Computed values

At the HSE06 level, pyrochlore Sm2Ge2O7 (remark: 4f levels left out) shows a theoretical minimum direct band gap of 4.84 eV and a theoretical band gap with SOC of 4.66 eV.